Simulation summary

crystal & space group & case & functional & remark & result & measured \\
\hline
tungsten & Pm-3n & - & r2SCAN & - & lattice parameter a 5.060 Å; crystallographic density D$_{x}$ 18.85 g/cm^3; ⟨d$_{NN}$⟩ 2.605 Å; average distance d$_{avg}$ from W to the 12 nearest atoms 2.892 Å & a = 5.048 Å (β), density 18900 kg/m³ (β-W) \\
UIn$_3$Sc$_3$Te$_8$ & R$\bar{3}$m, No. 166 & - & r2SCAN+rVV10 & - & Sc 3d PDOS per atom integrated over occupied states 1.7; normalized first moment of the occupied Sc 3d projected density of states about E$_{F}$ -2.42 eV; In 5s PDOS per atom integrated over occupied states 1.8; normalized first moment of the occupied In 5s projected density of states about E$_{F}$ -3.61 eV; In 5p PDOS per atom integrated over occupied states 1.2; U 6d PDOS per atom integrated over occupied states 2.4 & - \\
K2Zn(CN)4 & Fd-3m & - & r2SCAN & - & isotropic shear modulus 4.29 GPa; polycrystalline elastic modulus E 12.0 GPa; polycrystalline Poisson's ratio ν 0.394; elastic stiffness coefficient c$_{11}$ 26.7 GPa; elastic stiffness coefficient c$_{12}$ 15.0 GPa; elastic stiffness coefficient c$_{13}$ 15.0 GPa & - \\
Sc$_{2}$Mg$_{13}$Si & P2$_{1}$/m & - & r2SCAN & - & crystallographic density D$_{x}$ 1.99 g/cm^3; E$_{coh}$ 2.27 eV/atom; electronic density of states at the Fermi level N(E$_{F}$) 0.431 per eV per atom & - \\
Ca$_{2}$PdAl$_{12}$ & P4/nbm & - & r2SCAN & - & density of states at the Fermi energy 0.30 per eV per atom & - \\
BaCd$_{2}$P$_{2}$ & P-3m1 & - & r2SCAN+rVV10 & - & bulk-to-shear modulus ratio 1.65; P-wave velocity V$_{P}$ 4.37 km s⁻¹; shear sound velocity 2.53 km s⁻¹; average sound velocity 2.81 km s⁻¹; Debye characteristic temperature 284 K; κ$_{min}$ 0.61 W/m·K & - \\
ordered Hf$_{0.5}$Zr$_{0.5}$O$_{2}$ & Pc & Al$_{\mathrm{Hf}}$-Y$_{\mathrm{Hf}}$ pair, atomically ordered alloy & HSE06 & - & metastable transition level ε(-/2-) measured from the VBM 1.29 eV; metastable transition level ε(-/2-) measured down from the CBM 4.30 eV & - \\
RhNaRb$_2$F$_6$ & Fm$\bar{3}$m, No. 225 & - & HSE06@PBE & - & computed band gap 4.37 eV & - \\
LaRh$_{2}$IrGa$_{4}$ & R-3m & - & r2SCAN & - & unscreened Drude ħω_p 4.21 eV; lowest unscreened intraband plasma energy over electric-field directions 2.15 eV; lowest plasmon energy 14.66 eV; percentage of solar radiation absorbed by an opaque slab 46 %; visible light transmittance of a 10 nm film 29 %; spectral width of the hyperbolic regime 0.00 eV & - \\
C$_{3}$H$_{14}$Cl$_{5}$N & Cc & - & r2SCAN+rVV10 & - & average Bader volume of C 9.4 Å3; average Bader volume of H 5.2 Å3; average Bader volume of N 8.6 Å3; average Bader volume of Cl 33.0 Å3 & - \\
Y$_{2}$NiZnSi$_{2}$ & Pmm2 & external pressure of 2.5 GPa & r2SCAN & - & lattice parameter a 3.977 Å; b 4.022 Å; lattice constant c 6.938 Å; crystallographic density D$_{x}$ 5.358 g/cm^3; ⟨d$_{NN}$⟩ 2.514 Å; minimum first-shell distance around Zn 2.353 Å & - \\
Ca$_{4}$Sb$_{2}$S & I-42d & positive charge carriers (holes) & HSE06 with spin–orbit coupling & - & S (600 K, doping 1e+18 cm⁻³) 496 μV/K; S (600 K, doping 1e+19 cm⁻³) 304 μV/K; S (600 K, doping 1e+20 cm⁻³) 150 μV/K; S (600 K, doping 1e+21 cm⁻³) 50 μV/K & - \\
CuScTe2 & C2/m & electrons & r2SCAN with spin–orbit coupling & The undoped crystal's own electrons and holes change the coefficient by 10 μV/K or more up to 10¹⁹ per cm³ at 300 K, up to 10²⁰ at 600 K and up to 10²⁰ at 900 K, and the second set's often at heavier doping and lower temperature too. Those values, of which some even have their sign reversed, hang on the gap, and on giving electrons and holes the same relaxation time. r2SCAN usually makes a gap too narrow. HSE06 gives these bands a gap of 0.48 eV & S (900 K, doping 1e+18 cm⁻³) 48 μV/K; S (900 K, doping 1e+19 cm⁻³) 30 μV/K; S (900 K, doping 1e+20 cm⁻³) -133 μV/K; S (900 K, doping 1e+21 cm⁻³) -154 μV/K & - \\
La$_{6}$Ag$_{2}$O & P2$_{1}$/c & - & r2SCAN & - & electron population outside the atomic regions per formula unit 0.09 & - \\
Zn2Al3GaSe8 & R-3m & - & GAM & - & formation energy from the elements -0.29 eV/atom & - \\
PaHTeI & R3m & - & r2SCAN+rVV10 & - & J$_{s}$ 0.11 T & - \\